* YSc2AlN4 [C2/m], under biaxial strain of +2% in the (010) plane: r²SCAN distance from Sc to its farthest first-shell neighbor 2.426 Å, out-of-plane strain normal to (010) -0.890 %